Computed values

ScMgZnAl (Pmmm) by r2SCAN => abs. cross section per particle volume (small sphere in water, 400–700 nm) 16 μm²/μm³, abs. cross section per particle volume (small sphere in water, 700–1350 nm) 5.4 μm²/μm³
Rh(111) on LiCl(001) (rock salt structure) by r2SCAN+rVV10 (remark: this method failed a lab check: a work of adhesion's change between two substrates) => separation work 0.530 J m⁻², work of adhesion W_ad (at most 2γ_metal) 0.530 J m⁻², Young's contact angle 143 °
Pt4ZnSi3 (Pm) by r2SCAN => product of resistivity and electron mean free path along the least favourable axis 32.6 ×10⁻¹⁶ Ω m²
ScIrSbTe5 (R3m) by r2SCAN+rVV10 => density 7.34 g/cc, E_hull (compound itself excluded from the hull) 77 meV per atom, cohesive energy 3.95 eV atom⁻¹, N(E_F) 0.24 per eV per atom
Bi2Cu2HfO4S2 (I4/mmm) by r2SCAN => electron DOS effective mass 0.31 m_e, effective conduction band density of states (300 K) 4.3e+18 per cm³, gap to the next-higher conduction band 0.82 eV, effective hole mass 1.0 m_e, m_h* (DOS) 3.0 m_e, effective valence band density of states (300 K) 1.3e+20 per cm³
Mg3V2O8 (R-3m), point defect Va_Mg, in the growth environment that most promotes this defect by r2SCAN with HSE06 band edges (remark: further charges may be stable) => formation energy at the VBM for charge state +2 3.09 eV, formation energy at the VBM for charge state 0 4.65 eV, formation energy at the VBM for charge state -1 5.92 eV, formation energy at the VBM for charge state -2 7.28 eV
CoRuAs4 (P2/m) by r2SCAN => distance to the convex hull 21 meV per atom, cohesive energy 4.09 eV atom⁻¹, density 7.90 g/cc
BiCoPa2O8 (I-4) by r2SCAN+U => separation of the two highest valence bands in the VBM spin channel 0.53 eV
Ti5NbIr2 (P-4m2) by r2SCAN => average volume per atom 16 Å³ per atom
BaPtN (P42/mmc) by SevenNet-l3i5 (machine-learned potential) => formation enthalpy -0.7 eV atom⁻¹
ruthenium(0001)/Hf-terminated strontium hafnate (101) by r2SCAN+rVV10 with HSE06 band edges => Schottky barrier to the conduction band 2.76 eV
FeCoPdPt (I-4m2) by r2SCAN => average volume of iron atoms by Bader partitioning 10.2 Å3, average volume of cobalt atoms by Bader partitioning 10.8 Å3, average volume of palladium atoms by Bader partitioning 15.2 Å3, average volume of platinum atoms by Bader partitioning 18.1 Å3
BiNbO4 (C2/c) by r2SCAN => average vibrational frequency of the bismuth atoms 87 cm-1, average vibrational frequency of the niobium atoms 255 cm-1, average vibrational frequency of the oxygen atoms 397 cm-1
LaMgCu (P-62m) by r2SCAN => magnetic moment 0.0 Bohr magnetons per atom
Hf3Mo (R-3m) by r2SCAN => theoretical E_gap 0.0 eV
IrP4 (P21/c) by r2SCAN => absorptive part of the interband relative permittivity at 3 eV 9.0, absorptive part of the interband relative permittivity at 5 eV 20